compound  space group  functional  remark  result
LaBiFe2O6  R3  HSE  other calculations of this phase find no net moment  net moment 10.0 μB per formula unit
ScF3  Pm-3m  r²SCAN+rVV10  -  total magnetic moment 0.00 μB per formula unit
Zr2S  Pnma  r²SCAN+rVV10  -  total spin moment 0.00 μB per formula unit
CaZn2Al2  I4/mmm  GGA-PBEsol  -  net magnetic moment 0.00 μB per formula unit
ScAlW3O12  P213  GGA-PBEsol  -  magnetic moment 0.00 μB per formula unit
Sc3V3Tl2C2  P-4m2  r²SCAN  another spin order may be lower  net magnetic moment per formula unit 5.56 μB
LuGa3  P63/mmc  r²SCAN  -  magnetic moment per formula unit 0.00 μB
Gd2MoO6  I-42m  M06-SX  other calculations of this phase find no net moment  total spin moment 14.00 μB per formula unit
titanium tritelluride (TiTe3)  P21/m  rev-vdW-DF2  -  net moment 0.00 μB/formula unit
La3RhPd  P21/c  r²SCAN  -  net moment 0.00 μB per formula unit
NaAgS  Pnma  HSEsol  -  magnetic moment 0.00 μB/formula unit
Ba6NiIn2  P21/c  r²SCAN  -  net moment 2.02 μB per formula unit
Ti3NbIn2N2  P3m1  GGA-PBEsol  -  total magnetic moment 0.00 μB per formula unit
PbEr2I2  R-3m  HSE06+D3  4f moments left out  magnetic moment 0.00 μB/formula unit
iseite (Mn2Mo3O8)  -  revPBE  -  net moment 0.00 μB per formula unit
MoPt3  Pm-3m  r²SCAN  -  net moment 2.13 μB/formula unit
PbLaGaTiO6  R3  r²SCANh  -  magnetic moment 0.00 μB per formula unit
SrSn  Cmcm  r²SCAN  -  net magnetic moment 0.00 μB/formula unit
Fe5Ga2B2  Cmce  r²SCAN  -  total spin moment 0.00 μB/formula unit
Cu4Sn7S16  R3m  HSE  -  net moment 0.00 μB/formula unit
EuBiO2Br2  P4mm  r²SCAN+rVV10  the magnetic order is undecided  magnetic moment 6.0 μB/formula unit
β-nickel pyrophosphate  -  r²SCAN+U  -  magnetic moment 0.00 μB/formula unit
Ta5As4  I4/m  r²SCAN  -  total spin moment 0.00 μB/formula unit
K2GeAs2  Ibam  r²SCAN  -  magnetic moment 0.00 μB/formula unit